Simulation summary

When Y3MgAl8 (space group P3m1) is calculated with r2SCAN meta-GGA, the L* (CIELAB colour) is 83, the color coordinate a* is -2, the color parameter b* is 0.00 and the CIE 1976 a,b chroma is 2.
When ClGdPo (space group P4/nmm, tetragonal) is calculated with r²SCAN+rVV10 shifted to the HSE06 gap, the static refractive index n(0) is 3.14, the ion-clamped dielectric constant is 9.86, the refractive index at 589 nm is 3.44, the birefringence in the long-wavelength limit is 0.270, the birefringence at a wavelength of 589 nm is 0.289 and the photon energy at which the direct absorption coefficient reaches 1 μm⁻¹ is 1.24 eV.
We ran r²SCAN+rVV10 on cyclopentadienylzirconium tribromide (space group P-1, triclinic) and found that its first-order pressure coefficient of the electronic gap is -51.4 meV/GPa, its calculated band gap volume deformation potential is 0.78 eV, its calculated volume deformation potential of the minimum direct band gap is 0.56 eV and its hydrostatic bulk modulus is 15.2 GPa.
When AmBaKO6W (space group F-43m, cubic) is calculated with r2SCAN meta-GGA, the m*_DOS (electrons) is 1.5 m0, the effective density of states in the conduction band at room temperature is 4.8e+19 per cm³, the gap to the next-higher conduction band in the same spin channel is 1.06 eV, the absolute energy difference between the majority- and minority-spin conduction band edges is 0.68 eV, the effective mass (holes) is 2.2 m0 and the valence-band density-of-states effective mass is 3.0 m0.